[HSE06] a-O-In (40 at.% In, balance O), H_i defect, mean over sites, Fermi level at the valence band's top, against H2 molecules (remark: this method failed its lab check; a learned potential made the glass): formation energy for q = +1 = -3.41 eV
[r2SCAN] AlRu3Ti4 (space group Pmmm): Ti 3d projected DOS at the Fermi level (states/eV per Ti atom) = 0.64, Ru 4d projected DOS at the Fermi level (states/eV per Ru atom) = 0.13, Al 3p projected DOS at the Fermi level (states/eV per Al atom) = 0.049